Simulation summary

| formula | space group | system | method | remark | result |
|---|---|---|---|---|---|
| La4Rh7P6 | Im-3m | - | r2SCAN | - | transverse contraction ratio 0.37; density 8.04 g/cm3; K 128 GPa |
| ZrIrGa | P6̄2m | - | r2SCAN | - | imaginary part of the interband dielectric function at 0.5 eV 80; imaginary part of the interband dielectric function at 0.75 eV 36; imaginary part of the interband dielectric function at 1 eV 19; imaginary part of the interband dielectric function at 1.25 eV 12; imaginary part of the interband dielectric function at 1.5 eV 8.8; imaginary part of the interband dielectric function at 2 eV 17 |
| CaSnO2S | P4mm | - | r2SCAN | - | c_V(298 K) 0.462 kJ/(kg K) |
| NaSn₃Se₆ | C2/m | neutral vacant selenium site (VSe), Se-rich | r2SCAN | - | formation energy 1.16 eV |
| Na₃AlTe₃ | P2₁/c | - | r2SCAN+rVV10 | - | elastic tensor component C11 31.9 GPa; elastic tensor component C12 11.2 GPa; elastic tensor component C13 14.6 GPa; elastic tensor component C22 30.8 GPa; elastic tensor component C23 14.2 GPa; elastic tensor component C33 32.8 GPa |
| Ba₄AgZn₃ | Pmm2 | - | r2SCAN | - | bulk modulus 22 GPa |
| TiW₃ | Fm3̄m | - | r2SCAN | - | mean phonon frequency ⟨ω⟩ for Ti atoms 269 1/cm; mean phonon frequency ⟨ω⟩ for W atoms 149 1/cm |
| FeCoPt₂ | I4/mmm | - | r2SCAN | - | CIELAB lightness L* 83; a* (CIELAB colour) -2; b* coordinate in CIELAB colour space -1; CIE 1976 a,b chroma 2 |
| Ca₂HfSnO₆ | R3 | - | r2SCAN | - | average volume per atom 13.4 Å3/atom |
| Zn4P6ON12 | I-43m | interstitial H | r2SCAN with HSE06 band edges | - | transition level (+1/-1) above E_v 3.08 eV; transition level (+1/-1) below E_c 1.56 eV |
| NbV₂Al | Fm3̄m | - | r2SCAN | - | c_V(298 K) 0.403 kJ/(kg K) |
| Y₄Ag₃Zn | Pmm2 | - | r2SCAN | - | ⟨V_Bader⟩(Y) 18.3 Å3; ⟨V_Bader⟩(Ag) 31.1 Å3; ⟨V_Bader⟩(Zn) 28.5 Å3 |
| TiTa₁₄W | Cmmm | - | r2SCAN | - | J_s 0.014 T; spin polarisation at the Fermi level 3 % |
| YCoGa₅ | P4/mmm | - | PBEsol | - | ρ_ab (phonon-limited, 300 K) 10.85 uOhm cm; phonon-limited resistivity along the c axis at 300 K 21.03 uOhm cm; electron-phonon coupling strength λ 0.264; mean free path of electrons at 300 K 12.72 nm |
| cubic In₂Ge₂O₇ | - | electrons as charge carriers | HSE06 with spin–orbit coupling | - | thermopower at 300 K for a doping level of 1e+18 cm⁻³ -311 μV/K; thermopower at 300 K for a doping level of 1e+19 cm⁻³ -133 μV/K; thermopower at 300 K for a doping level of 1e+20 cm⁻³ -35 μV/K |
| In₃SbTe₂ | Immm | - | r2SCAN | - | calculated band gap 0.00 eV |
| TiMnSe₄ | C2/m | - | optPBE-vdW | - | formation energy from the elements -0.80 eV per atom |
| CaPd6Ga4 | P-6m2 | - | r2SCAN | - | nearest-neighbour Pd–Ga distance 2.52 Å; nearest-neighbour Ca–Pd distance 3.18 Å |
| ScPd₁₅Cu₄ | P4/mmm | - | r2SCAN | - | ⟨V_Bader⟩(Sc) 9.6 Å3; ⟨V_Bader⟩(Pd) 15.6 Å3; ⟨V_Bader⟩(Cu) 11.2 Å3 |
| a-Al₀.₅₆Hf₀.₄₄O₁.₅₉N₀.₀₈ | - | - | r2SCAN with HSE06's shift | a learned potential made the glass | calculated Tauc bandgap E_g 4.933 eV; real part of the refractive index at 633 nm 1.912 |
| ZnSc2O4 | Fd-3m | - | Boltzmann equation in r2SCAN | - | Wigner coherence term as a fraction of the total lattice thermal conductivity at 300 K (r2SCAN, Boltzmann transport) 3.54 %; κ_ph anisotropy ratio (max/min, 300 K, r2SCAN-BTE) 1.00; minimum over directions of the lattice thermal conductivity κ_l at 300 K from r2SCAN Boltzmann transport 15.31 W/mK; mean relative spectral width of the phonon modes at 300 K from Boltzmann transport theory at the r²SCAN level 1.76 %; average lattice thermal conductivity at 300 K (r2SCAN) 15.31 W/mK |
| Sr₂GeSbAs | P2₁/m | - | r2SCAN+rVV10 | - | ρλ product along the least favorable axis 730 ×10⁻¹⁶ Ω m² |
| Y₂Ni₂Te | P6̄m2 | - | r2SCAN | - | ⟨ε_2^inter⟩ (800–2500 nm) 17 |
| YAlAs₂ | P3m1 | elements: metals | r2SCAN | - | ΔE for the lowest-energy site swap of two unlike atoms 0.64 eV |
| Ce₂NbWN₆ | P2₁/c | - | r2SCAN | - | electric field gradient V_zz at Nb -3.10 ×10²¹ V/m²; Nb quadrupolar asymmetry parameter η_Q 0.58; Nb NQCC (absolute value) 24.0 MHz; highest nuclear quadrupole resonance frequency of niobium 3.88 MHz; electric field gradient V_zz at W -8.59 ×10²¹ V/m²; W quadrupolar asymmetry parameter η_Q 0.46 |
| Y3Pt3InSn2 | Amm2 | - | r2SCAN | - | wavelength of the reflectance dip 480 nm; minimum reflectance of the dip 45 % |
| Mn₂WO₆ | P321 | - | r2SCAN+U | - | modulus of rigidity (G) 49 GPa; tensile modulus 133 GPa |
| K₂HfBr₄Cl₂ | C2/m | - | r2SCAN+rVV10 | - | ΔE_hull 6 meV atom⁻¹; cohesive energy (E_coh) 3.88 eV per atom; density 3.97 g/cm3; formation energy with SOC -1.984 eV per atom |
| titanium trialuminide (112)/ferroelectric orthorhombic hafnium oxide (110) interface, coincidence cell 2 | - | - | r2SCAN+rVV10 with HSE06 band edges | this method failed a lab check: a barrier's change between two metals on one substrate | Schottky barrier height for electrons 1.68 eV; Schottky barrier height for holes 4.36 eV |
| L12 Fe3Ga | Pm-3m | +4.5% shear strain between [001] and [110] | PBEsol | - | lowest optical phonon frequency at Γ (imaginary shown as negative) 189.9 1/cm |
| C₁₆H₁₂CuN₈ | C2/c | - | r2SCAN+rVV10 | - | effective density of states in the valence band at 300 K 4.1e+20 per cm³; energy offset ΔE to the next same-spin valence band 0.00 eV; energy separation between the spin-up and spin-down valence-band maxima 0.13 eV |
| K₃PaF₇ | Cm | - | r2SCAN | - | electron DOS mass m_de 28 m0; effective conduction band density of states (300 K) 3.7e+21 per cm³; energy distance to the next-lowest conduction band with the same spin orientation 0.02 eV; exchange splitting between the conduction band minima of the two spin channels 0.12 eV; valence-band density-of-states effective mass 26 m0; effective density of states in the valence band at 300 K 3.3e+21 per cm³ |